1. As2Te5 (space group C2/m), electrons: HSE06 + SOC absolute Seebeck coefficient S(T = 300 K) at doping level N = 1e+18 cm⁻³ 23 uV/K, absolute Seebeck coefficient S(T = 300 K) at doping level N = 1e+19 cm⁻³ 9 uV/K, absolute Seebeck coefficient S(T = 300 K) at doping level N = 1e+20 cm⁻³ -68 uV/K, absolute Seebeck coefficient S(T = 300 K) at doping level N = 1e+21 cm⁻³ -22 uV/K
2. BiSe2 (space group C2/m, monoclinic), holes: HSE06 + SOC absolute Seebeck coefficient S(T = 300 K) at doping level N = 1e+18 cm⁻³ 491 uV/K, absolute Seebeck coefficient S(T = 300 K) at doping level N = 1e+19 cm⁻³ 303 uV/K, absolute Seebeck coefficient S(T = 300 K) at doping level N = 1e+20 cm⁻³ 175 uV/K, absolute Seebeck coefficient S(T = 300 K) at doping level N = 1e+21 cm⁻³ 85 uV/K
3. hexagonal CuS, holes: r²SCAN + SOC (remark: The undoped crystal's own electrons and holes change the coefficient by 10 μV/K or more up to 10²¹ per cm³ at 300 K, up to 10²¹ at 600 K and up to 10²¹ at 900 K, and the second set's often at heavier doping and lower temperature too. Those values hang on the overlap, and on giving electrons and holes the same relaxation time. r2SCAN can close a real gap. HSE06 gives these bands no gap) absolute Seebeck coefficient S(T = 300 K) at doping level N = 1e+18 cm⁻³ 8 uV/K, absolute Seebeck coefficient S(T = 300 K) at doping level N = 1e+19 cm⁻³ 8 uV/K, absolute Seebeck coefficient S(T = 300 K) at doping level N = 1e+20 cm⁻³ 8 uV/K, absolute Seebeck coefficient S(T = 300 K) at doping level N = 1e+21 cm⁻³ 7 uV/K
4. cubic BaSnO3 (space group Pm-3m, cubic), holes: HSE06 + SOC absolute Seebeck coefficient S(T = 300 K) at doping level N = 1e+18 cm⁻³ 729 uV/K, absolute Seebeck coefficient S(T = 300 K) at doping level N = 1e+19 cm⁻³ 531 uV/K, absolute Seebeck coefficient S(T = 300 K) at doping level N = 1e+20 cm⁻³ 334 uV/K, absolute Seebeck coefficient S(T = 300 K) at doping level N = 1e+21 cm⁻³ 150 uV/K
5. Lu3BiO3 (space group C2/m), holes: r²SCAN + SOC (remark: The undoped crystal's own electrons and holes change the coefficient by 10 μV/K or more up to 10¹⁸ per cm³ at 300 K, up to 10¹⁹ at 600 K and up to 10²⁰ at 900 K, and the second set's often at heavier doping and lower temperature too. Those values hang on the gap, and on giving electrons and holes the same relaxation time. r2SCAN usually makes a gap too narrow. HSE06 gives these bands a gap of 0.48 eV) absolute Seebeck coefficient S(T = 300 K) at doping level N = 1e+18 cm⁻³ 463 uV/K, absolute Seebeck coefficient S(T = 300 K) at doping level N = 1e+19 cm⁻³ 321 uV/K, absolute Seebeck coefficient S(T = 300 K) at doping level N = 1e+20 cm⁻³ 140 uV/K, absolute Seebeck coefficient S(T = 300 K) at doping level N = 1e+21 cm⁻³ 28 uV/K
6. double perovskite La2MgTiO6, holes: r²SCAN + SOC absolute Seebeck coefficient S(T = 300 K) at doping level N = 1e+18 cm⁻³ 635 uV/K, absolute Seebeck coefficient S(T = 300 K) at doping level N = 1e+19 cm⁻³ 438 uV/K, absolute Seebeck coefficient S(T = 300 K) at doping level N = 1e+20 cm⁻³ 252 uV/K, absolute Seebeck coefficient S(T = 300 K) at doping level N = 1e+21 cm⁻³ 122 uV/K
7. LaOSe (space group Cmce, orthorhombic), holes: r²SCAN + SOC (remark: The undoped crystal's own electrons and holes change the coefficient by 10 μV/K or more up to 10¹⁹ per cm³ at 900 K, and the second set's often at heavier doping and lower temperature too. Those values hang on the gap, and on giving electrons and holes the same relaxation time. r2SCAN usually makes a gap too narrow. HSE06 gives these bands a gap of 1.38 eV) absolute Seebeck coefficient S(T = 300 K) at doping level N = 1e+18 cm⁻³ 522 uV/K, absolute Seebeck coefficient S(T = 300 K) at doping level N = 1e+19 cm⁻³ 324 uV/K, absolute Seebeck coefficient S(T = 300 K) at doping level N = 1e+20 cm⁻³ 132 uV/K, absolute Seebeck coefficient S(T = 300 K) at doping level N = 1e+21 cm⁻³ 17 uV/K
8. AuOF (space group R-3, rhombohedral), holes: HSE06 + SOC (remark: The holes are so heavy that they may hop rather than move in bands, which the calculation assumes) absolute Seebeck coefficient S(T = 300 K) at doping level N = 1e+18 cm⁻³ 728 uV/K, absolute Seebeck coefficient S(T = 300 K) at doping level N = 1e+19 cm⁻³ 530 uV/K, absolute Seebeck coefficient S(T = 300 K) at doping level N = 1e+20 cm⁻³ 332 uV/K, absolute Seebeck coefficient S(T = 300 K) at doping level N = 1e+21 cm⁻³ 141 uV/K
9. Sc4O4Se3 (space group Amm2, orthorhombic), holes: HSE06 + SOC absolute Seebeck coefficient S(T = 300 K) at doping level N = 1e+18 cm⁻³ 555 uV/K, absolute Seebeck coefficient S(T = 300 K) at doping level N = 1e+19 cm⁻³ 357 uV/K, absolute Seebeck coefficient S(T = 300 K) at doping level N = 1e+20 cm⁻³ 161 uV/K
10. SbO(AsO4) (space group C2/c, monoclinic), holes: r²SCAN + SOC absolute Seebeck coefficient S(T = 300 K) at doping level N = 1e+18 cm⁻³ 740 uV/K, absolute Seebeck coefficient S(T = 300 K) at doping level N = 1e+19 cm⁻³ 542 uV/K, absolute Seebeck coefficient S(T = 300 K) at doping level N = 1e+20 cm⁻³ 346 uV/K, absolute Seebeck coefficient S(T = 300 K) at doping level N = 1e+21 cm⁻³ 157 uV/K
11. Ba2Ca(PO4)2 (space group C2/m, monoclinic), holes: r²SCAN + SOC (remark: The holes are so heavy that they may hop rather than move in bands, which the calculation assumes) absolute Seebeck coefficient S(T = 300 K) at doping level N = 1e+18 cm⁻³ 738 uV/K, absolute Seebeck coefficient S(T = 300 K) at doping level N = 1e+19 cm⁻³ 540 uV/K, absolute Seebeck coefficient S(T = 300 K) at doping level N = 1e+20 cm⁻³ 344 uV/K, absolute Seebeck coefficient S(T = 300 K) at doping level N = 1e+21 cm⁻³ 159 uV/K
12. hexagonal Pr(OH)3, holes: r²SCAN + SOC absolute Seebeck coefficient S(T = 300 K) at doping level N = 1e+18 cm⁻³ 540 uV/K, absolute Seebeck coefficient S(T = 300 K) at doping level N = 1e+19 cm⁻³ 343 uV/K, absolute Seebeck coefficient S(T = 300 K) at doping level N = 1e+20 cm⁻³ 162 uV/K, absolute Seebeck coefficient S(T = 300 K) at doping level N = 1e+21 cm⁻³ 59 uV/K
13. BaLaAuTe3 (space group Cmcm, orthorhombic), electrons: HSE06 + SOC absolute Seebeck coefficient S(T = 300 K) at doping level N = 1e+18 cm⁻³ -480 uV/K, absolute Seebeck coefficient S(T = 300 K) at doping level N = 1e+19 cm⁻³ -284 uV/K, absolute Seebeck coefficient S(T = 300 K) at doping level N = 1e+20 cm⁻³ -108 uV/K, absolute Seebeck coefficient S(T = 300 K) at doping level N = 1e+21 cm⁻³ -32 uV/K
14. CuH10C10P2O2I (space group C2, monoclinic), electrons: HSE06 + SOC absolute Seebeck coefficient S(T = 300 K) at doping level N = 1e+18 cm⁻³ -659 uV/K, absolute Seebeck coefficient S(T = 300 K) at doping level N = 1e+19 cm⁻³ -460 uV/K, absolute Seebeck coefficient S(T = 300 K) at doping level N = 1e+20 cm⁻³ -263 uV/K, absolute Seebeck coefficient S(T = 300 K) at doping level N = 1e+21 cm⁻³ -76 uV/K
15. ordered InSe0.5S0.5 (space group P3m1, trigonal), electrons: HSE06 + SOC absolute Seebeck coefficient S(T = 300 K) at doping level N = 1e+18 cm⁻³ -294 uV/K, absolute Seebeck coefficient S(T = 300 K) at doping level N = 1e+19 cm⁻³ -121 uV/K, absolute Seebeck coefficient S(T = 300 K) at doping level N = 1e+20 cm⁻³ -63 uV/K
16. LaInTe2 (space group Amm2, orthorhombic), electrons: r²SCAN + SOC (remark: The undoped crystal's own electrons and holes change the coefficient by 10 μV/K or more up to 10¹⁹ per cm³ at 600 K and up to 10¹⁹ at 900 K, and the second set's often at heavier doping and lower temperature too. Those values hang on the gap, and on giving electrons and holes the same relaxation time. r2SCAN usually makes a gap too narrow. HSE06 gives these bands a gap of 0.41 eV) absolute Seebeck coefficient S(T = 300 K) at doping level N = 1e+18 cm⁻³ -430 uV/K, absolute Seebeck coefficient S(T = 300 K) at doping level N = 1e+19 cm⁻³ -236 uV/K, absolute Seebeck coefficient S(T = 300 K) at doping level N = 1e+20 cm⁻³ -75 uV/K, absolute Seebeck coefficient S(T = 300 K) at doping level N = 1e+21 cm⁻³ -34 uV/K
17. rock salt InN, holes: HSE06 + SOC absolute Seebeck coefficient S(T = 300 K) at doping level N = 1e+18 cm⁻³ 771 uV/K, absolute Seebeck coefficient S(T = 300 K) at doping level N = 1e+19 cm⁻³ 573 uV/K, absolute Seebeck coefficient S(T = 300 K) at doping level N = 1e+20 cm⁻³ 374 uV/K, absolute Seebeck coefficient S(T = 300 K) at doping level N = 1e+21 cm⁻³ 176 uV/K
18. SrYAuTe3 (space group P21/m, monoclinic), holes: HSE06 + SOC absolute Seebeck coefficient S(T = 300 K) at doping level N = 1e+18 cm⁻³ 391 uV/K, absolute Seebeck coefficient S(T = 300 K) at doping level N = 1e+19 cm⁻³ 204 uV/K, absolute Seebeck coefficient S(T = 300 K) at doping level N = 1e+20 cm⁻³ 75 uV/K, absolute Seebeck coefficient S(T = 300 K) at doping level N = 1e+21 cm⁻³ 17 uV/K
19. alpha-BaCu2S2, holes: r²SCAN + SOC absolute Seebeck coefficient S(T = 300 K) at doping level N = 1e+18 cm⁻³ 488 uV/K, absolute Seebeck coefficient S(T = 300 K) at doping level N = 1e+19 cm⁻³ 293 uV/K, absolute Seebeck coefficient S(T = 300 K) at doping level N = 1e+20 cm⁻³ 122 uV/K, absolute Seebeck coefficient S(T = 300 K) at doping level N = 1e+21 cm⁻³ 48 uV/K
20. LiAsF6·3H2O (space group P63mc), holes: r²SCAN + SOC absolute Seebeck coefficient S(T = 300 K) at doping level N = 1e+18 cm⁻³ 709 uV/K, absolute Seebeck coefficient S(T = 300 K) at doping level N = 1e+19 cm⁻³ 510 uV/K, absolute Seebeck coefficient S(T = 300 K) at doping level N = 1e+20 cm⁻³ 310 uV/K, absolute Seebeck coefficient S(T = 300 K) at doping level N = 1e+21 cm⁻³ 99 uV/K
21. ScIn(BO3)2 (space group R-3), electrons: HSE06 + SOC absolute Seebeck coefficient S(T = 300 K) at doping level N = 1e+18 cm⁻³ -442 uV/K, absolute Seebeck coefficient S(T = 300 K) at doping level N = 1e+19 cm⁻³ -247 uV/K, absolute Seebeck coefficient S(T = 300 K) at doping level N = 1e+20 cm⁻³ -82 uV/K, absolute Seebeck coefficient S(T = 300 K) at doping level N = 1e+21 cm⁻³ -41 uV/K
22. Cu2MgGeSe4 (space group I-42m), electrons: r²SCAN + SOC (remark: The undoped crystal's own electrons and holes change the coefficient by 10 μV/K or more up to 10¹⁸ per cm³ at 600 K and up to 10¹⁹ at 900 K, and the second set's often at heavier doping and lower temperature too. Those values hang on the gap, and on giving electrons and holes the same relaxation time. r2SCAN usually makes a gap too narrow. HSE06 gives these bands a gap of 1.15 eV) absolute Seebeck coefficient S(T = 300 K) at doping level N = 1e+18 cm⁻³ -211 uV/K, absolute Seebeck coefficient S(T = 300 K) at doping level N = 1e+19 cm⁻³ -76 uV/K, absolute Seebeck coefficient S(T = 300 K) at doping level N = 1e+20 cm⁻³ -58 uV/K
23. SrNbO2N (space group Ima2, orthorhombic), holes: r²SCAN + SOC absolute Seebeck coefficient S(T = 300 K) at doping level N = 1e+18 cm⁻³ 677 uV/K, absolute Seebeck coefficient S(T = 300 K) at doping level N = 1e+19 cm⁻³ 479 uV/K, absolute Seebeck coefficient S(T = 300 K) at doping level N = 1e+20 cm⁻³ 284 uV/K, absolute Seebeck coefficient S(T = 300 K) at doping level N = 1e+21 cm⁻³ 108 uV/K
24. TmRh3C (space group Pm-3m, cubic), electrons: r²SCAN + SOC (remark: The undoped crystal's own electrons and holes change the coefficient by 10 μV/K or more up to 10²¹ per cm³ at 300 K, up to 10²¹ at 600 K and up to 10²¹ at 900 K, and the second set's often at heavier doping and lower temperature too. Those values, of which some even have their sign reversed, hang on the overlap, and on giving electrons and holes the same relaxation time. r2SCAN can close a real gap. In the DFT code and without spin-orbit coupling, HSE06 gives these bands no gap) absolute Seebeck coefficient S(T = 300 K) at doping level N = 1e+18 cm⁻³ -11 uV/K, absolute Seebeck coefficient S(T = 300 K) at doping level N = 1e+19 cm⁻³ -11 uV/K, absolute Seebeck coefficient S(T = 300 K) at doping level N = 1e+20 cm⁻³ -12 uV/K, absolute Seebeck coefficient S(T = 300 K) at doping level N = 1e+21 cm⁻³ -14 uV/K